crystal; space group; method; total magnetic moment [μB/formula unit]
ReWTe4; P-3m1; DFT (LDA); 0.00
CdAs; Pbca; DFT (r2SCAN); 0.00
CaAl2Sb2O7; R32; DFT (r2SCAN); 0.00
CsBeVTe3; P21/m; r²SCAN+rVV10; 2.00
PtGe3O8; C2/m; DFT (r2SCAN); 0.00
NiFe(PO4)2; P21/m; r²SCAN+U; 0.00
FeW7(P2O7)8; P-1; r²SCAN+U; 8.0
2H-LiNbS2; -; r²SCANh; 0.00